Calculated properties

α-MnMoO4-type chromium vanadate in C2/m by DFT-HSE06 → largest sphere-integrated Cr moment magnitude 2.37 Bohr magnetons [experiment: CrVO4 (Cmcm): ordered moment = 2.1 μB (for Cr, 4.2 K)]
Sr2SnIrO6 in P21/c by DFT-HSE06 → largest sphere-integrated Ir moment magnitude 0.51 Bohr magnetons